DFT results

## Al<sub>2</sub>Fe<sub>3</sub>Ga (P-3m1)
PBEsol+DMFT results
electronic specific heat coefficient C<sub>el</sub>/T: 35.460 mJ/(mol K²)

## CuNi (Amm2)
PBEsol+DMFT results
electronic specific heat coefficient C<sub>el</sub>/T: 10.968 mJ/(mol K²)

## Fe<sub>3</sub>Ge<sub>2</sub>Sn (P6/mmm), under uniaxial strain of -1.5% in the [11-20] direction, other dimensions fixed
PBEsol+DMFT results
electronic specific heat coefficient C<sub>el</sub>/T: 133.86 mJ/(mol K²)

## Ni<sub>7</sub>Pt (P-6m2)
PBEsol+DMFT results
electronic specific heat coefficient C<sub>el</sub>/T: 147.12 mJ/(mol K²)

## O<sub>2</sub>SbTi<sub>3</sub> (P-3m1)
PBEsol+DMFT results
electronic specific heat coefficient C<sub>el</sub>/T: 18.516 mJ/(mol K²)

## Cu₄SSeTe₂ (P3m1), (101̄0) biaxial strain, ε = +1%
PBEsol+DMFT results
electronic specific heat coefficient C<sub>el</sub>/T: 12.680 mJ/(mol K²)

## Cu<sub>3</sub>O<sub>5</sub>Sr<sub>2</sub> (Cmmm), +1% biaxial strain parallel to (010)
PBEsol+DMFT results
electronic specific heat coefficient C<sub>el</sub>/T: 11.29 mJ/(mol K²)

## Pt7Ni (Fm-3m), -1% uniaxial strain along [111]
PBEsol+DMFT results
electronic specific heat coefficient C<sub>el</sub>/T: 32.848 mJ/(mol K²)

## C<sub>4</sub>HfNb<sub>2</sub>V (P4/mmm)
PBEsol+DMFT results
electronic specific heat coefficient C<sub>el</sub>/T: 10.136 mJ/(mol K²)

## HfTiSi2 (Amm2)
PBEsol+DMFT results
electronic specific heat coefficient C<sub>el</sub>/T: 3.076 mJ/(mol K²)

## Pt<sub>7</sub>Ru<sub>2</sub> (P-31m)
PBEsol+DMFT results
electronic specific heat coefficient C<sub>el</sub>/T: 35.811 mJ/(mol K²)

## Ni<sub>5</sub>Ru<sub>3</sub> (Cmmm)
PBEsol+DMFT results
electronic specific heat coefficient C<sub>el</sub>/T: 46.432 mJ/(mol K²)

## CaNNi (P4/mmm), -0.8% [001] uniaxial strain
PBEsol+DMFT results
electronic specific heat coefficient C<sub>el</sub>/T: 4.827 mJ/(mol K²)

## NbO<sub>4</sub>Sr<sub>2</sub>(100) slab (I4/mmm), film thickness 6.0 Å
PBEsol+DMFT results
electronic specific heat coefficient C<sub>el</sub>/T: 13.986 mJ/(mol K²)

## CoGe2 (Pnnm)
PBEsol+DMFT results
electronic specific heat coefficient C<sub>el</sub>/T: 4.842 mJ/(mol K²)

## NiPt<sub>3</sub> (P6<sub>3</sub>/mmc), at p = 8 GPa
PBEsol+DMFT results
electronic specific heat coefficient C<sub>el</sub>/T: 21.428 mJ/(mol K²)

## CaPt<sub>2</sub>SnV (I-4m2)
PBEsol+DMFT results
electronic specific heat coefficient C<sub>el</sub>/T: 15.010 mJ/(mol K²)

## Zr2CoPd3Ge3 (Amm2)
PBEsol+DMFT results
electronic specific heat coefficient C<sub>el</sub>/T: 15.183 mJ/(mol K²)

## NiPd<sub>4</sub>Se (C2/m)
PBEsol+DMFT results
electronic specific heat coefficient C<sub>el</sub>/T: 21.720 mJ/(mol K²)

## TiRu7 (Fm-3m)
PBEsol+DMFT results
electronic specific heat coefficient C<sub>el</sub>/T: 24.272 mJ/(mol K²)

## BaCoGe<sub>2</sub>Pb (I4mm)
PBEsol+DMFT results
electronic specific heat coefficient C<sub>el</sub>/T: 9.515 mJ/(mol K²)

## CoNiTa(100) slab (I4mm), film thickness 7.8 Å
PBEsol+DMFT results
electronic specific heat coefficient C<sub>el</sub>/T: 13.119 mJ/(mol K²)

## CoCu<sub>2</sub>IrNi<sub>4</sub> (I4/mmm)
PBEsol+DMFT results
electronic specific heat coefficient C<sub>el</sub>/T: 44.488 mJ/(mol K²)

## MgPt2Ni (Cmmm), +2.25% shear strain between [010] and [100]
PBEsol+DMFT results
electronic specific heat coefficient C<sub>el</sub>/T: 16.360 mJ/(mol K²)